Within r2SCAN with HSE06 band edges, magnesium on the lithium site in LiSr₂(CN₂)Br₃ in Fd3̄m (remark: further charges may be stable) is found to have a unpaired electrons (charge +1) of 0.00 and a unpaired electrons (charge 0) of 1.
Within r2SCAN with HSE06 band edges, cadmium on the silver site in AgCuS in Cmcm is found to have a unpaired electrons (charge +1) of 0.00, a unpaired electrons (charge 0) of 1 and a unpaired electrons (charge -1) of 0.00.
Within r2SCAN with HSE06 band edges, S on O's site in Th2O(PO4)2 in Cmce (site 8f at 0 0.05 0.62) (remark: further charges may be stable) is found to have a unpaired electrons (charge +3) of 1, a unpaired electrons (charge +2) of 0.00, a unpaired electrons (charge 0) of 0.00 and a unpaired electrons (charge -2) of 0.00.
Within r2SCAN with HSE06 band edges, lithium on the calcium site in Ca₂ZnO₃ in Cmc2₁ (remark: further charges may be stable) is found to have a unpaired electrons (charge 0) of 1 and a unpaired electrons (charge -1) of 0.00.
A vacancy on the indium sublattice in Ca₃In₂As₄ in Pnnm was studied in r2SCAN+rVV10 with HSE06 band edges (remark: further charges may be stable), where its unpaired electrons (charge +1) equals 0.00, its unpaired electrons (charge -1) equals 0.00, its unpaired electrons (charge -2) equals 1 and its unpaired electrons (charge -3) equals 0.00.
Within r2SCAN with HSE06 band edges, a vacancy on the fluorine sublattice in Ca₇NbSi₄O₁₇F in Pc is found to have a unpaired electrons (charge +1) of 0.00 and a unpaired electrons (charge 0) of 1.
Interstitial Se in CaGa2Se4 in I422 was studied in r2SCAN+rVV10 with HSE06 band edges, where its unpaired electrons (charge +2) equals 0.00, its unpaired electrons (charge +1) equals 1, its unpaired electrons (charge 0) equals 0.00, its unpaired electrons (charge -1) equals 1 and its unpaired electrons (charge -2) equals 0.00.
Within r2SCAN with HSE06 band edges, a vacancy on the oxygen sublattice in perovskite YScO₃ (8d site (0.19, 0.57, 0.69)) (remark: further charges may be stable) is found to have a unpaired electrons (charge +2) of 0.00, a unpaired electrons (charge +1) of 1, a unpaired electrons (charge 0) of 0.00, a unpaired electrons (charge -1) of 1 and a unpaired electrons (charge -2) of 0.00.
Within r2SCAN with HSE06 band edges, Mg on Na's site in Na4CdU3N8 in R-3m (site 3a at 0 0 0) (remark: further charges may be stable) is found to have a unpaired electrons (charge +1) of 0.00 and a unpaired electrons (charge 0) of 1.
Nitrogen on the oxygen site in Ta₂O₃(TeO₃)₂ in P2₁/c (crystallographic site 4e, x/a = 0.28, y/b = 0.07, z/c = 0.91) was studied in r2SCAN with HSE06 band edges, where its unpaired electrons (charge +3) equals 0.00, its unpaired electrons (charge +2) equals 1, its unpaired electrons (charge +1) equals 0.00 and its unpaired electrons (charge -1) equals 0.00.
Within r2SCAN+rVV10 with HSE06 band edges, titanium on the niobium site in Ag₃NbS₄ in P4̄3m (remark: further charges may be stable) is found to have a unpaired electrons (charge 0) of 1 and a unpaired electrons (charge -1) of 0.00.
Within r2SCAN with HSE06 band edges, a vacancy on the rubidium sublattice in Rb₂TbYO₄ in P3̄m1 (remark: further charges may be stable) is found to have a unpaired electrons (charge 0) of 1 and a unpaired electrons (charge -1) of 0.00.